Simulation summary

compound & symmetry & functional & Re(ε) at 633 nm & imaginary part of the dielectric function at 633 nm \\
\hline
Sc2Ni2Ga & C2/c & r2SCAN & -2.9 & 18 \\
thorium monoarsenide (ThAs) & Pm-3m & r2SCAN & 11 & 8.0 \\
Mo4N3 & Imm2 & r2SCAN & 3.5 & 26 \\
Sr3Mn2RuO9 & P-3m1 & r²SCAN+U & 6.2 & 3.6 \\
La5Rh2Pd2 & Cmce & r2SCAN & -1.7 & 18 \\
Ta3Ni4Si4 & Immm & r2SCAN & 9.0 & 19 \\
YbCdPb & P-62m & r2SCAN & 3.6 & 32 \\
BaLa4Au5 & P4/mmm & r2SCAN & -6.9 & 16 \\
Ni7Cu & Fm-3m & r2SCAN & -12 & 20 \\
Mg4Ir7Ge6 & Im-3m & r2SCAN & 14 & 15 \\
YBiPdSe3 & Cmcm & r²SCAN+rVV10 & 14 & 15 \\
Ag2As2Se5 & C2/m & r²SCAN+rVV10 & 3.8 & 7.4 \\
Nb4W5 & I4/mmm & r2SCAN & -3.8 & 24 \\
Hf2CoAl8 & P4/mmm & r2SCAN & -0.80 & 18 \\
Mo12Ge3Si & Pmmm & r2SCAN & 7.9 & 32 \\
BaCu5ZnP2 & P4/mmm & r2SCAN & 0.60 & 15 \\
Rh5Al2As & Pbam & r2SCAN & 4.2 & 30 \\
VMo5Cr4 & P4/mmm & r2SCAN & 3.3 & 34 \\
MgCu2Au & Pmmn & r2SCAN & -16 & 10 \\
V4ZnAl & P4/mmm & r2SCAN & 5.8 & 28 \\
CaAgAuSi2 & I-4m2 & r2SCAN & -0.25 & 7.4 \\
IrAu2Sn4 & C2/m & r2SCAN & -3.5 & 22 \\
Cr5MnSi2 & P-4m2 & r2SCAN & 2.3 & 34 \\
LaY2Ni2B2N3 & I4/mmm & r2SCAN & 4.2 & 4.4 \\
BaMg2Ir2 & I4/mmm & r2SCAN & 8.7 & 24 \\
NdPt2Ge2 & I4/mmm & r2SCAN & -1.7 & 8.6 \\
MgTaRhIr & F-43m & r2SCAN & 5.8 & 19 \\
YbMg2Sb2 & P-3m1 & r²SCAN+rVV10 & 11 & 3.1 \\
Nb4WMo3 & P4/mmm & r2SCAN & -3.8 & 19 \\
NiCuZnGa & P4mm & r2SCAN & -5.1 & 8.6 \\
Fe3Ni & P4/mmm & r2SCAN & -3.0 & 18 \\
Mg4Rh2In3 & C2/m & r2SCAN & -3.8 & 14 \\